DFT results

Q: What does DFT-r2SCAN give for monoclinic PbRu(PO₄)₂ (space group C2/m)?
A: The computed band gap is 0.58 eV.

Task: estimate the AM05 result for cubic Ti₃PtO (space group Pm3̄m) (remark: doubtful).
Answer: net spin moment 0.00 Bohr magnetons per atom

Task: estimate the DFT-r2SCAN result for orthorhombic Li₃AlSiO₅ (space group Pna2₁) (remark: signs depend on the cell's orientation).
Answer: piezoelectric constant e15 -0.20 C m⁻², piezoelectric constant e24 -0.24 C m⁻², piezoelectric constant e31 -0.36 C m⁻², piezoelectric constant e32 -0.35 C m⁻² and piezoelectric constant e33 1.06 C m⁻²

Q: What does DFT-r2SCAN give for W2O3(PO4)2 (space group Pnma) (at 600 K)?
A: The third-order anharmonic force in classically sampled thermal configurations as a percent of the harmonic force is 18, the four-phonon percentage of the total scattering rate of heat-carrying phonons is 28 and the percentage of lattice thermal conductivity from wave-like tunnelling is 37.